Computed values

MnK3Ge2O7 (C2/c) was studied in PBE+U, where its cell volume (Z = 4) equals 929.2 Å³.
CdMgSeS (P1) was studied in PBEsol, where its volume of the unit cell equals 196.4 Å³ and its number of atoms in the cell equals 8.
HfPtS4 (P2/m) was studied in LDA, where its conventional cell volume (6 atoms) equals 113.4 Å³.
perovskite KZnF3 (Pm-3m) was studied in r2SCAN, where its cell volume V (5 atoms) equals 66.48 Å³.
MnBGe (P21/m) was studied in PET-OMat-S (machine-learned potential), where its conventional cell volume equals 65.76 Å³ and its number of atoms in the cell equals 6.
Within MACE-MPA-0 (machine-learned potential), AuCu2La4Ge (Pmm2) is found to have a conventional cell volume (8 atoms) of 213.3 Å³ and a volume per atom of 26.66 Å³.
Within r2SCAN, Co3Ru3WTi (P-4m2) is found to have a volume of the conventional unit cell of 101.8 Å³, a number of atoms in the cell of 8 and a volume per atom of 12.72 Å³.
MoNp3K4O12 (C2/m) was studied in r2SCAN+U, where its unit cell volume equals 595.6 Å³ and its number of formula units Z equals 2.
Within PBE, CrWO6 (P4/mmm) is found to have a volume of the unit cell of 104.9 Å³ and a number of atoms in the cell of 8.
Pu2CaNa3S6 (C2/m) was studied in r2SCAN, where its unit-cell volume (Z = 2) equals 559.9 Å³.
Within HISS, Pb2Ag2LaCa (P-3m1) is found to have a unit cell volume of 161.1 Å³ and a number of formula units Z of 1.
SnGe2 (C2/m) was studied in r2SCAN, where its cell volume V (36 atoms) equals 961.6 Å³ and its volume per atom equals 26.71 Å³.
BiAu3 (Pm-3n) was studied in r2SCAN, where its unit cell volume equals 167.2 Å³, its number of atoms in the cell equals 8 and its volume per atom equals 20.90 Å³.
PbCd7S7Se (R3m) was studied in r2SCAN, where its cell volume (hexagonal axes) equals 1289 Å³ and its number of formula units Z equals 3.
Zn2NiSc3 (P4/mmm) was studied in r2SCAN+rVV10, where its conventional cell volume (6 atoms) equals 103.6 Å³.
Si16TeS31 (C2) was studied in B3LYP, where its unit cell volume equals 2341 Å³ and its number of formula units Z equals 2.
Within PBE+U, NiMnO5As (C2/c) is found to have a cell volume V of 387.5 Å³ and a number of atoms in the cell of 32.
Tc3P (Pnma) was studied in r2SCAN, where its volume of the conventional unit cell equals 218.7 Å³, its number of formula units Z equals 4 and its volume per atom equals 13.67 Å³.
TaO2Br2 (P-1) was studied in r2SCAN+rVV10, where its conventional cell volume equals 200.7 Å³ and its number of atoms in the cell equals 10.
Within r2SCAN+rVV10, Cu3NiCo2As3 (C2/m) is found to have a cell volume of 1833 Å³ and a number of formula units Z of 16.
Al2IrW4 (I4/mmm) was studied in SCAN, where its volume of the conventional unit cell equals 207.1 Å³ and its number of formula units Z equals 2.
Within SevenNet-0 (machine-learned potential), Ga3InSb4 (Pmm2) is found to have a conventional cell volume (8 atoms) of 253.1 Å³.
B2 AlRh (Pm-3m) was studied in PBEsol, where its unit-cell volume equals 26.50 Å³ and its number of atoms in the cell equals 2.
Ti3Na2O7 (P2_1/m) was studied in RPBE, where its cell volume (Z = 2) equals 308.4 Å³.